Simulation summary

| compound | space group | method | remark | result |
|---|---|---|---|---|
| ZrNiAl-type GdPdAl | - | PBEsol | - | net moment 7.12 μB per formula unit |
| Cu<sub>15</sub>Mg<sub>8</sub>Ge<sub>8</sub>MoTe<sub>32</sub> | #82 | r2SCAN+rVV10 | - | net magnetic moment 0.00 μB per formula unit |
| ScBeGe | #194 | r²SCAN | - | magnetic moment 0.00 μB per formula unit |
| Sc2B2S | P-6m2 | r²SCAN | - | magnetic moment 0.00 μB per formula unit |
| MnPdAl<sub>2</sub> | #123 | WC | - | total magnetic moment per formula unit 2.03 μB |
| double perovskite NaBa<sub>2</sub>IO<sub>6</sub> | - | r2SCAN+rVV10 | - | net magnetic moment per formula unit 0.00 μB |
| NiV2O6 | P-1 | HSE06 | - | total spin moment 2.00 μB per formula unit |
| UNCl | #129 | HISS | other calculations of this phase find no net moment | total spin moment 2.00 μB/formula unit |
| BaRuO<sub>2</sub>S | #123 | PBEsol | doubtful; another spin order may be lower | net magnetic moment per formula unit 1.74 μB |
| Be<sub>4</sub>SiN<sub>4</sub> | #25 | r²SCAN | - | total magnetic moment per formula unit 0.00 μB |
| GaTi<sub>3</sub>N<sub>2</sub> | #194 | r²SCAN | - | net magnetic moment 0.00 μB per formula unit |
| AgSbO<sub>3</sub> | #216 | r²SCAN | - | magnetic moment per formula unit 0.00 μB |
| TlScSiSeS3 | P212121 | r²SCAN | - | net magnetic moment 0.00 μB/formula unit |
| YNi2 | P6/mmm | PBE | - | total magnetic moment 0.00 μB/formula unit |
| ScNbO<sub>4</sub> | #125 | r2SCAN+U | - | magnetic moment 0.00 μB per formula unit |
| ErPt<sub>2</sub>Si<sub>2</sub> | #139 | r²SCAN | 4f moments left out | total magnetic moment 0.00 μB per formula unit |
| Ag<sub>2</sub>TeSe | #19 | PBE | - | total magnetic moment per formula unit 0.00 μB |
| Ir<sub>4</sub>B | #11 | r²SCAN | - | magnetic moment per formula unit 0.00 μB |
| Tb<sub>2</sub>OSeF<sub>2</sub> | #176 | r²SCAN | 4f moments left out | total spin moment 0.00 μB per formula unit |
| La<sub>6</sub>CoPb<sub>2</sub> | #38 | r²SCAN | - | net magnetic moment 0.00 μB per formula unit |
| Cu<sub>2</sub>CoSnS<sub>4</sub> | #121 | r2SCAN+rVV10 | in its own antiferromagnetic order | total spin moment per formula unit 0.00 μB |
| Sc<sub>2</sub>W<sub>3</sub>N<sub>6</sub> | #8 | r²SCAN | - | net magnetic moment per formula unit 0.00 μB |
| Ca<sub>2</sub>CdBr<sub>6</sub> | #162 | vdW-DF3-opt2 | - | magnetic moment 0.00 μB/formula unit |
| V<sub>3</sub>Co<sub>2</sub>P | #227 | r²SCAN | - | magnetic moment 5.00 μB/formula unit |